Compound	Space group	Method	Remark	Result
NaLiGeF6	R3	r2SCANh	-	volume of the unit cell (hexagonal axes) 331.8 Å³; number of atoms in the cell 27
Mo₈C₃P	P422, no. 89	DFT-PBEsol	-	volume of the unit cell (Z = 1) 145.1 Å³
PtPd₂Sr	R3̄m, no. 166	DFT-r2SCAN	-	volume of the unit cell (hexagonal axes, 36 atoms) 696.2 Å³
Sn₂Rb₂O₃	C2/m, no. 12	DFT-r2SCAN	-	volume of the unit cell 653.8 Å³; number of formula units Z 4
InGa3As4	Pm-3m	DFT-HSE06	-	volume of the unit cell 160.4 Å³; number of atoms in the cell 8
Ga₃Pt₃Zr₂Hf	Amm2, no. 38	DFT-HSE06	-	volume of the unit cell (18 atoms) 314.2 Å³
orthorhombic PdSe2	Pbca	r2SCAN+rVV10	-	volume of the unit cell (12 atoms) 262.3 Å³
Ti₂Ba₃O₇	Fmm2, no. 42	PET-MAD-S 1.6 (machine-learned potential)	-	volume of the unit cell 690.1 Å³; number of atoms in the cell 48
GaZn₃ScSe₆	R3m, no. 160	rVV10	-	volume of the unit cell (hexagonal axes) 810.6 Å³; number of atoms in the cell 33; volume per atom 24.56 Å³
Al₃RuLa	Pm3̄m, no. 221	MACE-MPA-0 (machine-learned potential)	-	volume of the unit cell (5 atoms) 106.5 Å³
AgBaO₄	P1̄, no. 2	DFT-HSE06	-	volume of the unit cell 192.0 Å³; number of formula units Z 2; volume per atom 16.00 Å³
C₉H₁₄Br₂O₂	P1̄, no. 2	r2SCAN+rVV10	-	volume of the unit cell (54 atoms) 517.9 Å³
Al₈Mg₃La	P3m1, no. 156	DFT-r2SCAN	-	volume of the unit cell 233.0 Å³; number of atoms in the cell 12
Al₂Ni₃PtHf₂	P3m1, no. 156	MACE-MPA-0 (machine-learned potential)	-	volume of the unit cell (Z = 1) 121.4 Å³
AuRbF₆	R3̄m, no. 166	DFT-r2SCAN	-	volume of the unit cell (hexagonal axes, Z = 3) 395.0 Å³
Y2AsTe2S	P-3m1	SevenNet-0 (machine-learned potential)	doubtful: it relaxed to a cell whose proportions differ from the given one's by over 8%	volume of the unit cell (Z = 1) 157.5 Å³; volume per atom 26.25 Å³
Sn₂Ge₅C	Pm, no. 6	PET-OMAD-S (machine-learned potential)	-	volume of the unit cell (16 atoms) 362.3 Å³
Nb₂FeSe₄	Cm, no. 8	DFT-r2SCAN	-	volume of the unit cell 286.2 Å³; number of atoms in the cell 14
CsRb2MgF5	Immm	DFT-r2SCAN	-	volume of the unit cell (18 atoms) 334.4 Å³; volume per atom 18.58 Å³
Cs3Bi2Br9	P-3m1	BLYP	-	volume of the unit cell 648.9 Å³; number of atoms in the cell 14
KMn2O3	R-3m	PBE+U	-	volume of the unit cell (hexagonal axes) 622.8 Å³; number of atoms in the cell 36
InMg₂Ba₆	Fmmm, no. 69	PET-OMat-S (machine-learned potential)	-	volume of the unit cell 1766 Å³; number of formula units Z 4; volume per atom 49.07 Å³
ZnNiTh₂Ge₂	Pmm2, no. 25	DFT-r2SCAN	-	volume of the unit cell (Z = 1) 125.8 Å³
ZnCd₅	P6̄m2, no. 187	mBEEF	doubtful: it relaxed to a cell whose proportions differ from the given one's by over 8%	volume of the unit cell (Z = 1) 128.8 Å³
romarchite (tin monoxide)	-	rev-vdW-DF2	-	volume of the unit cell (4 atoms) 71.66 Å³; volume per atom 17.91 Å³
ZrTaTiWC4	Cm	BEEF-vdW	-	volume of the unit cell (Z = 2) 178.6 Å³
AuRb₃I₄	Cmmm, no. 65	DFT-PBEsol	-	volume of the unit cell 755.4 Å³; number of atoms in the cell 16
CdI2-type iron(II) bromide	P3̄m1, no. 164	rev-vdW-DF2	-	volume of the unit cell 71.99 Å³; number of formula units Z 1
Pd₂GeSi	Pmn2₁, no. 31	PET-OMAD-S (machine-learned potential)	-	volume of the unit cell 121.2 Å³; number of formula units Z 2
InBN₂	P6̄m2, no. 187	vdW-DF	doubtful: it relaxed to a cell whose proportions differ from the given one's by over 8%	volume of the unit cell 65.91 Å³; number of formula units Z 1
SrPdIn3Ga	Cm	DFT-PBEsol	-	volume of the unit cell 546.6 Å³; number of atoms in the cell 24
Ga₂La	P6/mmm, no. 191	MACE-MPA-0 (machine-learned potential)	-	volume of the unit cell 72.54 Å³; number of atoms in the cell 3